DFT results

monoclinic AgCs5F6 [C2/m]; r2SCAN meta-GGA; electron effective mass 0.60 m0
Sr2TcO4 [I4/mmm]; r2SCAN meta-GGA; electron effective mass 1.40 m0
trigonal GaNiCsF6 [P312]; r²SCAN+U; electron effective mass 31.00 m0
trigonal W2TlCs3S8 [P-3m1]; r²SCAN+rVV10; electron effective mass 1.40 m0
tetragonal Ga4PAs2Sb [I-4]; DFT-LDA; electron effective mass 0.04 m0
hexagonal Nd3LiSiS7 [P63]; r2SCAN meta-GGA; electron effective mass 0.85 m0
monoclinic Cd2YCsBr8 [C2/m]; r²SCAN+rVV10; electron effective mass 0.60 m0
Sn4Se5S3 [Cm]; r2SCAN meta-GGA; electron effective mass 0.35 m0
C18H18ClNOS [P-1]; r²SCAN+rVV10; electron effective mass 11.00 m0
SrBiPO6 [P312]; DFT (PBEsol); electron effective mass 0.45 m0
CaTi2IrO8 [Cmmm]; r2SCAN meta-GGA; electron effective mass 2.40 m0
alpha-SrSiO3 [C2/c], -1.2% uniaxial strain parallel to [010]; r2SCAN meta-GGA; electron effective mass 0.47 m0
tetragonal CuAgTl2Cl4 [I-42m]; r²SCAN+rVV10; electron effective mass 0.40 m0
CO2 [Pnma], at 2 GPa; rev-vdW-DF2; electron effective mass 0.90 m0
monoclinic PbSe [Cm]; r²SCAN+rVV10; electron effective mass 0.31 m0 [experimental value: PbSe (Fm-3m): electron mass 0.07 m_e (300 K)]
Rb2AsCl5 [I4mm]; r²SCAN+D4 (remark: doubtful); electron effective mass 0.83 m0